* Ba₂Mn₂CuGaP₄ (P4₂/nmc, no. 137): DFT (r2SCAN) net magnetic moment 0.00 μB/formula unit
* SrCdZnP₂ (P2₁/m, no. 11): DFT (r2SCAN) magnetic moment 0.00 μB/formula unit
* Cd2BeTe3 (C2): r²SCAN+rVV10 total magnetic moment 0.00 μB per formula unit
* Fe₃CoNi₂ (Pmmm, no. 47): LDA (VWN) (remark: another spin order may be lower) total magnetic moment 9.71 μB/formula unit